DFT results

We ran r2SCAN meta-GGA on Au7Rb3 (#65) and found that its bulk modulus B is 55 GPa.

We ran r²SCAN+rVV10 on BaCaCdSe3 (Cmcm) and found that its V/N is 28.4 A^3/atom.

We ran r2SCAN meta-GGA on ZnPdHfMg (#216) (remark: metallic, and in good metals electrons carry most of the heat) and found that its K/G is 2.59, its v_l is 4.42 km/s, its transverse elastic wave velocity v_t is 2.23 km/s, its average sound speed v_avg is 2.50 km/s, its Θ_D is 290 K and its theoretical minimum κ_L is 0.75 W m-1 K-1.

We ran r²SCAN+rVV10 on SnHg2Rb2Te4 (#12) and found that its m*_h,b is 0.35 m₀, its effective mass of holes at 2° to the c-axis is 0.76 m₀ and its hole effective mass at 2° from the a* axis is 24 m₀.